[r2SCAN+SOC] tetragonal Ba3O6Y2 (I4/mmm), n-type conduction: Seebeck coefficient (1e+18 cm⁻³ doping, 300 K) = -557 μV K⁻¹, Seebeck coefficient (1e+19 cm⁻³ doping, 300 K) = -359 μV K⁻¹, Seebeck coefficient (1e+20 cm⁻³ doping, 300 K) = -162 μV K⁻¹, Seebeck coefficient (1e+21 cm⁻³ doping, 300 K) = -24 μV K⁻¹
[r2SCAN+SOC] cubic AuBaPSr (F-43m), n-type conduction (remark: The undoped crystal's own electrons and holes change the coefficient by 10 μV/K or more up to 10¹⁹ per cm³ at 900 K, and the second set's often at heavier doping and lower temperature too. Those values hang on the gap, and on giving electrons and holes the same relaxation time. r2SCAN usually makes a gap too narrow. HSE06 gives these bands a gap of 0.91 eV): Seebeck coefficient (1e+18 cm⁻³ doping, 300 K) = -482 μV K⁻¹, Seebeck coefficient (1e+19 cm⁻³ doping, 300 K) = -287 μV K⁻¹, Seebeck coefficient (1e+20 cm⁻³ doping, 300 K) = -116 μV K⁻¹, Seebeck coefficient (1e+21 cm⁻³ doping, 300 K) = -35 μV K⁻¹
[r2SCAN+SOC] orthorhombic lanthanum tritelluride (Cmcm), p-type carriers (remark: The undoped crystal's own electrons and holes change the coefficient by 10 μV/K or more up to 10²¹ per cm³ at 300 K, up to 10²¹ at 600 K and up to 10²¹ at 900 K, and the second set's often at heavier doping and lower temperature too. Those values, of which some even have their sign reversed, hang on the overlap, and on giving electrons and holes the same relaxation time. r2SCAN can close a real gap. HSE06 gives these bands no gap): Seebeck coefficient (1e+18 cm⁻³ doping, 300 K) = -2 μV K⁻¹, Seebeck coefficient (1e+19 cm⁻³ doping, 300 K) = -2 μV K⁻¹, Seebeck coefficient (1e+20 cm⁻³ doping, 300 K) = -2 μV K⁻¹, Seebeck coefficient (1e+21 cm⁻³ doping, 300 K) = -3 μV K⁻¹
[HSE06+SOC] B20 rhodium germanide, p-type carriers: Seebeck coefficient (1e+18 cm⁻³ doping, 300 K) = 16 μV K⁻¹, Seebeck coefficient (1e+19 cm⁻³ doping, 300 K) = 17 μV K⁻¹, Seebeck coefficient (1e+20 cm⁻³ doping, 300 K) = 19 μV K⁻¹, Seebeck coefficient (1e+21 cm⁻³ doping, 300 K) = 38 μV K⁻¹
[r2SCAN+SOC] orthorhombic AgS4SbSn (Imma), n-type conduction (remark: The undoped crystal's own electrons and holes change the coefficient by 10 μV/K or more up to 10¹⁹ per cm³ at 300 K, up to 10²⁰ at 600 K and up to 10²⁰ at 900 K, and the second set's often at heavier doping and lower temperature too. Those values hang on the gap, and on giving electrons and holes the same relaxation time. r2SCAN usually makes a gap too narrow. HSE06 gives these bands a gap of 0.43 eV): Seebeck coefficient (1e+18 cm⁻³ doping, 300 K) = -65 μV K⁻¹, Seebeck coefficient (1e+19 cm⁻³ doping, 300 K) = -113 μV K⁻¹, Seebeck coefficient (1e+20 cm⁻³ doping, 300 K) = -75 μV K⁻¹
[r2SCAN+SOC] rhombohedral CaLaNS (R3m), p-type carriers: Seebeck coefficient (1e+18 cm⁻³ doping, 300 K) = 760 μV K⁻¹, Seebeck coefficient (1e+19 cm⁻³ doping, 300 K) = 562 μV K⁻¹, Seebeck coefficient (1e+20 cm⁻³ doping, 300 K) = 364 μV K⁻¹, Seebeck coefficient (1e+21 cm⁻³ doping, 300 K) = 177 μV K⁻¹
[HSE06+SOC] rhombohedral AlSeSn (R-3m), n-type conduction: Seebeck coefficient (1e+21 cm⁻³ doping, 300 K) = -37 μV K⁻¹
[HSE06+SOC] hexagonal lanthanum hydroxide, n-type conduction: Seebeck coefficient (1e+18 cm⁻³ doping, 300 K) = -429 μV K⁻¹, Seebeck coefficient (1e+19 cm⁻³ doping, 300 K) = -236 μV K⁻¹, Seebeck coefficient (1e+20 cm⁻³ doping, 300 K) = -82 μV K⁻¹, Seebeck coefficient (1e+21 cm⁻³ doping, 300 K) = -18 μV K⁻¹
[HSE06+SOC] monoclinic lithium orthoborate (P21/c), p-type carriers: Seebeck coefficient (1e+18 cm⁻³ doping, 300 K) = 702 μV K⁻¹, Seebeck coefficient (1e+19 cm⁻³ doping, 300 K) = 504 μV K⁻¹, Seebeck coefficient (1e+20 cm⁻³ doping, 300 K) = 306 μV K⁻¹, Seebeck coefficient (1e+21 cm⁻³ doping, 300 K) = 118 μV K⁻¹
[HSE06+SOC] trigonal Ag2As2BaSr (P-3m1), n-type conduction: Seebeck coefficient (1e+18 cm⁻³ doping, 300 K) = -259 μV K⁻¹, Seebeck coefficient (1e+19 cm⁻³ doping, 300 K) = -192 μV K⁻¹, Seebeck coefficient (1e+20 cm⁻³ doping, 300 K) = -159 μV K⁻¹, Seebeck coefficient (1e+21 cm⁻³ doping, 300 K) = -49 μV K⁻¹
[HSE06+SOC] orthorhombic GeLiNbO5 (Pnma), p-type carriers: Seebeck coefficient (1e+18 cm⁻³ doping, 300 K) = 681 μV K⁻¹, Seebeck coefficient (1e+19 cm⁻³ doping, 300 K) = 483 μV K⁻¹, Seebeck coefficient (1e+20 cm⁻³ doping, 300 K) = 288 μV K⁻¹, Seebeck coefficient (1e+21 cm⁻³ doping, 300 K) = 114 μV K⁻¹
[r2SCAN+SOC] orthorhombic AlInS5Sr2 (Cmc21), n-type conduction: Seebeck coefficient (1e+18 cm⁻³ doping, 300 K) = -390 μV K⁻¹, Seebeck coefficient (1e+19 cm⁻³ doping, 300 K) = -205 μV K⁻¹, Seebeck coefficient (1e+20 cm⁻³ doping, 300 K) = -108 μV K⁻¹, Seebeck coefficient (1e+21 cm⁻³ doping, 300 K) = -50 μV K⁻¹
[HSE06+SOC] tetragonal Bi4Hf2Ni4Zr (I-42m), n-type conduction: Seebeck coefficient (1e+18 cm⁻³ doping, 300 K) = -481 μV K⁻¹, Seebeck coefficient (1e+19 cm⁻³ doping, 300 K) = -291 μV K⁻¹, Seebeck coefficient (1e+20 cm⁻³ doping, 300 K) = -141 μV K⁻¹, Seebeck coefficient (1e+21 cm⁻³ doping, 300 K) = -47 μV K⁻¹
[HSE06+SOC] orthorhombic tungsten trioxide (P212121), n-type conduction: Seebeck coefficient (1e+18 cm⁻³ doping, 300 K) = -557 μV K⁻¹, Seebeck coefficient (1e+19 cm⁻³ doping, 300 K) = -362 μV K⁻¹, Seebeck coefficient (1e+20 cm⁻³ doping, 300 K) = -183 μV K⁻¹, Seebeck coefficient (1e+21 cm⁻³ doping, 300 K) = -40 μV K⁻¹
[HSE06+SOC] monoclinic Na2O10Te2U (C2/m), p-type carriers (remark: The holes are so heavy that they may hop rather than move in bands, which the calculation assumes): Seebeck coefficient (1e+18 cm⁻³ doping, 300 K) = 799 μV K⁻¹, Seebeck coefficient (1e+19 cm⁻³ doping, 300 K) = 601 μV K⁻¹, Seebeck coefficient (1e+20 cm⁻³ doping, 300 K) = 403 μV K⁻¹, Seebeck coefficient (1e+21 cm⁻³ doping, 300 K) = 208 μV K⁻¹
[r2SCAN+SOC] Rb2ScSi4O10F (I4/m), holes: Seebeck coefficient (1e+18 cm⁻³ doping, 300 K) = 696 μV K⁻¹, Seebeck coefficient (1e+19 cm⁻³ doping, 300 K) = 498 μV K⁻¹, Seebeck coefficient (1e+20 cm⁻³ doping, 300 K) = 301 μV K⁻¹, Seebeck coefficient (1e+21 cm⁻³ doping, 300 K) = 113 μV K⁻¹